First-principles data

triclinic Hf2BiYO8 in P-1; DD-r2SCANH with spin-orbit coupling; calculated energy gap 4.0 eV
orthorhombic InScZnS4 in Imma; DFT-r2SCAN; average self-force constant of Zn 85 N/m; average self-force constant of Sc 133 N/m; average self-force constant of In 125 N/m; average self-force constant of S 123 N/m
Ba2ZnBi2(011) [Ibam] covered by ZrMo2(110) [Fd-3m]; r2SCAN+rVV10 (remark: this method failed a lab check: work of separation); work of separation (WoS) 2.03 J/m2
Fe(110)/rutile-structured GeO2(100); r2SCAN+rVV10 (remark: the interface didn't stay intact; this method failed a lab check: a work of adhesion's change between two substrates); interfacial cleavage energy 1.99 J/m2; adhesion energy Wad (capped at twice the metal's surface energy) 1.99 J/m2; contact angle 107 °
ScTiRe4 in F-43m; LDA+SOC; density of states within about 0.2 eV of the Fermi energy 0.873 states/eV per atom
monoclinic IrYO4 in P2_1/c; DFT-r2SCAN (remark: elastically unstable); elastic constant C44 84.9 GPa; elastic constant C55 60.9 GPa; elastic constant C66 -25.2 GPa; elastic constant C15 11.6 GPa; elastic constant C25 24.2 GPa; elastic constant C35 -8.2 GPa
tetragonal GaPtNi2 in P4/mmm; DFT-r2SCAN; μ_0M_s 0.22 T; spin polarization at the Fermi level -55 %
tetragonal Pd3Cr in I4/mmm; DFT-r2SCAN; worst-axis ρ0λ 12.0 ×10⁻¹⁶ Ω m²
rhombohedral SnRaCl6 in R-3; DFT-r2SCAN; V/N 27 Å³ per atom
Mg3Au3Ga2 in C2/m; DFT-r2SCAN; absorption cross section per particle volume (C_abs/V) for a small sphere immersed in water, 400 to 700 nm 9.0 μm²/μm³; absorption cross section per particle volume (C_abs/V) for a small sphere immersed in water, 700 to 1350 nm 1.8 μm²/μm³
monoclinic Al3YN4 in Cm; DFT-r2SCAN; r2SCAN Boltzmann-transport lattice thermal conductivity κl along the best-conducting direction at room temperature 44.30 W m-1 K-1
tetragonal OsBa2P2 in I4/mmm, at p = 3 GPa; DFT-PBEsol; maximum site-projected spin moment 0.256 μ_B
monoclinic Zr4PSe5 in C2/m; DFT-r2SCAN; elastic constant C46 -8.8 GPa
Al2Fe3Si3O12 garnet; MS2 (remark: in its own antiferromagnetic order); magnetic moment per atom 0.0 μB per atom
orthorhombic ordered InAs0.8Sb0.2 in Imm2; GFN1-xTB (tight binding); lowest Γ-point phonon frequency excluding acoustic modes (imaginary reported as negative) -30.45 cm-1
tetragonal Al4PdEuSi2 in P4/mmm; DFT-r2SCAN; absolute value of the nuclear quadrupole coupling constant of palladium 23.5 MHz; Pd NQR frequency ν_NQR (highest line) 7.06 MHz; zz component of the Al electric-field-gradient tensor in its principal axis system 2.48 ×10²¹ V/m²; electric field gradient asymmetry η at the aluminum nucleus 0.57; absolute value of the nuclear quadrupole coupling constant of aluminum 8.81 MHz; Al NQR frequency ν_NQR (highest line) 2.50 MHz
Zr3FeGe2 in Pnma; DFT-r2SCAN; magnetic moment per atom 0.0 μB per atom
SrSc2Ni9 in R-3m; DFT-r2SCAN; Sr 4d contribution to N(EF) in states per eV per Sr atom 0.29; Sc 3d contribution to N(EF) in states per eV per Sc atom 0.39; Ni 3d contribution to N(EF) in states per eV per Ni atom 0.73
tetragonal InAu4Y in P4/mmm; DFT-r2SCAN; ε1 at 633 nm -14; absorptive part ε2 of the complex permittivity for 633 nm light 12
tetragonal BiIr3TiZr2Sb2 in I-4m2; r2SCAN with the gap of HSE06, with independent particles; k_film(365 nm) 2.66; n_film(365 nm) 4.19
monoclinic InNi2Y4Ge4 in C2/m; DFT-r2SCAN (remark: metallic, and in good metals electrons carry most of the heat); B/G 1.55; longitudinal sound velocity 5.14 km/s; shear-wave speed cs 3.03 km/s; average sound speed v_avg 3.35 km/s; Debye temperature 369 K; glass limit of κ_lat 0.85 W m-1 K-1
tetragonal VZrO4 in I4_1/a; r2SCAN+U; zz component of the Zr electric-field-gradient tensor in its principal axis system 1.40 ×10²¹ V/m²; electric field gradient asymmetry η at the zirconium nucleus 0.00; absolute value of the nuclear quadrupole coupling constant of zirconium 5.96 MHz; Zr NQR frequency ν_NQR (highest line) 1.79 MHz; zz component of the V electric-field-gradient tensor in its principal axis system -2.32 ×10²¹ V/m²; electric field gradient asymmetry η at the vanadium nucleus 0.00
rhombohedral CoNaF6 in R-3; DFT-r2SCAN (remark: doubtful: two programs disagree under PBEsol); mass density 3.207 g/cm3; unit-cell parameter a 4.995 angstrom; c-axis lattice parameter 14.09 angstrom
tetragonal CuLiBaAs2 in P4/nmm; DFT-PBEsol; V/N 20 Å³ per atom
Pa2NHTe2 in Ibam; DFT-r2SCAN; V/N 21 Å³ per atom
cubic NpGe3 in Pm-3m; DFT-r2SCAN; maximum integrated spin magnetization within an atomic sphere 3.36 μ_B
NaBaB5O9 in P21/c; DFT-HSE06; calculated smallest direct band-gap energy Eg,dir 6.74 eV; calculated band gap with SOC 6.73 eV
hexagonal Ta6Ba3Si4O26 in P-62m, 300 K; DFT-r2SCAN; CV per unit volume 2.14 MJ/(m³ K); size of cubic forces relative to harmonic forces in per cent for classical thermal motion 14
trigonal GaBaAs in P3m1; r2SCAN+rVV10 shifted to the HSE06 gap; refractive index n (λ → ∞) 4.19; ion-clamped dielectric constant 17.5; refractive index at 589 nm 3.70; birefringence in the long-wavelength limit 0.583; refractive-index anisotropy at 589 nm 0.229; direct-transition absorption onset at α = 1 × 10⁴ cm⁻¹ 0.96 eV
GdVO4(110) [I4_1/amd] covered by ZnO(10-10) [P6_3mc]; r2SCAN+rVV10; work of separation (WoS) 0.980 J/m2; d_min (film–substrate) 1.98 angstrom; potential step due to the interface dipole -0.734 eV
tetragonal Pt5PdCo4 in P4/mmm; DFT-r2SCAN; compression modulus 230 GPa
orthorhombic ZnCa in Cmcm; DFT-r2SCAN; ΔHf -0.2 eV per atom